Within DFT-PBE, WIrB$_6$ (R3m) is found to have a ΔH$_f$ of -0.01 eV/atom.
Within DFT-r2SCAN, Y$_4$Ir$_7$Ga$_6$ (Im$\bar{3}$m) (spin polarisation off) is found to have a ΔH$_f$ of -0.84 eV/atom.
Within DFT-PBE, Sn$_2$Se$_3$ (Pnma) is found to have a ΔH$_f$ of -0.38 eV/atom.
Within DFT-r2SCAN, U$_2$C$_2$As (C2/m) is found to have a ΔH$_f$ of -0.65 eV/atom.